According to rSCAN, LiZn₂AlSe₄ (space group I4̄, #82) has a unit cell volume of 362.8 Å³ and a number of atoms in the cell of 16.
At the r²SCAN level, CeU₄N₅ (space group R3̄m, #166) shows a unit cell volume (hexagonal axes) of 450.0 Å³ and a number of formula units Z of 3.
At the PET-OMat-S (machine-learned potential) level, YGa₃ (space group Pm3̄m, #221) shows a unit cell volume (Z = 1) of 79.11 Å³.
According to rVV10, WZrTe₄ (space group R3m, #160) has a unit cell volume (hexagonal axes) of 518.1 Å³, a number of atoms in the cell of 18 and a volume per atom of 28.78 Å³.
At the PET-MAD-S 1.6 (machine-learned potential) level, NbMo₂ (space group Fmmm, #69) shows a unit cell volume of 197.3 Å³ and a number of formula units Z of 4.
At the GGA-PBE level, Au₂Cu (space group P3̄m1, #164) shows a unit cell volume (3 atoms) of 48.55 Å³.
According to LDA, PbP (space group C2/m, #12) has a unit cell volume (Z = 12) of 587.8 Å³.
At the PBE+D3(BJ) level, SrH₂ (space group Fm3̄m, #225) shows a unit cell volume of 196.7 Å³ and a number of formula units Z of 4.
At the GGA-PBEsol level, La₅Bi₄Sb (space group Immm, #71) shows a unit cell volume (Z = 2) of 697.1 Å³.
At the r2SCAN+rVV10 level, Ru₂GeO (space group R3m, #160) shows a unit cell volume (hexagonal axes, 12 atoms) of 155.2 Å³.
According to GGA-PBE, Cd3Mg3S4Se2 (space group P3m1) has a unit cell volume of 309.7 Å³ and a number of atoms in the cell of 12.
At the GGA-PBEsol level, Ta₂CuAs₄ (space group P4̄m2, #115) shows a unit cell volume (Z = 1) of 118.9 Å³.
According to LDA, CaPd₂Ge₂ (space group I4/mmm, #139) has a unit cell volume (10 atoms) of 178.2 Å³ and a volume per atom of 17.82 Å³.
According to r²SCAN, Sc₉ZrIn₂ (space group P4/mmm, #123) has a unit cell volume (Z = 1) of 283.0 Å³.
At the r²SCAN level, BaPd₂In (space group Pmmn, #59) shows a unit cell volume of 207.3 Å³, a number of atoms in the cell of 8 and a volume per atom of 25.91 Å³.
According to r²SCAN, GaAl3Sb3As (space group R3m) has a unit cell volume (hexagonal axes) of 662.9 Å³ and a number of formula units Z of 3.
At the r2SCAN+U level, W₄O₄(PO₄)₅ (space group Cc, #9) shows a unit cell volume (132 atoms) of 1905 Å³.
At the GGA-PBEsol level, BaPbHfNbO₆ (space group P4/nmm, #129) shows a unit cell volume of 273.7 Å³, a number of formula units Z of 2 and a volume per atom of 13.69 Å³.
At the r²SCAN level, ZrTaPd₁₀ (space group C2/m, #12) shows a unit cell volume (Z = 2) of 370.2 Å³.
According to HSE06, CuAu-ordered Ga₂AsP has a unit cell volume of 86.44 Å³ and a number of formula units Z of 1.
According to MS2, ZrTaGe₂ (space group Pmm2, #25) has a unit cell volume of 70.73 Å³ and a number of formula units Z of 1.
According to GGA-PBE, TmPt₂Sn (space group Fm3̄m, #225) has a unit cell volume of 310.6 Å³ and a number of atoms in the cell of 16.
According to r2SCAN+U, AlRhNpO₆ (space group P4₂nm, #102) has a unit cell volume (18 atoms) of 200.0 Å³ and a volume per atom of 11.11 Å³.
At the LDA level, Li2ZrF6 (space group P-31m) shows a unit cell volume (Z = 1) of 93.20 Å³.
At the rev-vdW-DF2 level, Ge₅SeTe₄ (space group I4/mmm, #139) shows a unit cell volume of 536.9 Å³, a number of formula units Z of 2 and a volume per atom of 26.85 Å³.
At the r²SCAN level, Ca₄MgAl₃ (space group Pbcm, #57) shows a unit cell volume (32 atoms) of 874.9 Å³.
According to r²SCAN, Zr₆FeIn₂ (space group P6̄2m, #189) has a unit cell volume (9 atoms) of 195.3 Å³.
According to r²SCAN, LaRh2Sb2 (space group P4/nmm) has a unit cell volume (Z = 2) of 217.9 Å³.
According to GGA-PBE, Ni₄Sn₃Sb₉ (space group Cm, #8) has a unit cell volume of 780.2 Å³ and a number of formula units Z of 2.
At the MACE-MPA-0 (machine-learned potential) level, Mg₂CdZnO₄ (space group Cmmm, #65) shows a unit cell volume of 174.3 Å³ and a number of atoms in the cell of 16.
At the optB86b-vdW level, tetragonal LaOCl shows a unit cell volume of 115.7 Å³ and a number of formula units Z of 2.
At the GGA-PBEsol level, Ca₂Mg₂Au₄AlGa (space group C222, #21) shows a unit cell volume (20 atoms) of 415.9 Å³.